We ran r²SCAN on Sb2SnZr2 (P4/mbm, tetragonal) and found that its energy above the convex hull is 102 meV/atom, its cohesive energy Ec is 4.50 eV/atom, its electronic density of states at the Fermi level N(EF) is 0.50 per eV per atom, its band value of the electronic specific heat coefficient is 5.90 mJ/(mol K²), its crystal density is 7.52 g/cm³ and its energy of formation including the spin-orbit interaction is -0.555 eV/atom.